First-principles data

Bi2TeO6 in P21/c, tellurium on the bismuth site
functional: HSE06 hybrid DFT
transition level (1+/1-) above E_v: 3.57 eV
transition level (1+/1-) below E_c: 1.35 eV

Mg6ZrO8 in Fm-3m, interstitial Zr
functional: HSE06 hybrid DFT
remark: further charges may be stable; The perfect crystal gains by a distortion that a defect or a carrier set off in another calculation, so it is probably unstable at 0 K, and these numbers are for the undistorted form
transition level (4+/3+) above E_v: 4.17 eV
transition level (4+/3+) below E_c: 2.04 eV
triple donor level (3+/2+) above E_v: 4.84 eV
triple donor level (3+/2+) below E_c: 1.37 eV
double donor level (2+/1+) above E_v: 5.42 eV
double donor level (2+/1+) below E_c: 0.79 eV

arsenic pentoxide (As2O5) in P41212, oxygen vacancy, site 8b at 0.16 0.26 0.77
functional: DD-RSH-CAM
remark: further charges may be stable
transition level (2+/0) above E_v: 3.56 eV
transition level (2+/0) below E_c: 2.29 eV

CaHfS3 in Pnma, Nb on Hf's site
functional: HSE06 hybrid DFT
donor level (1+/0) above E_v: 1.25 eV
donor ionization energy (1+/0): 1.09 eV
acceptor ionization energy (0/1-): 1.73 eV
acceptor level (0/1-) below E_c: 0.61 eV
double acceptor level (1-/2-) above E_v: 2.26 eV
double acceptor level (1-/2-) below E_c: 0.08 eV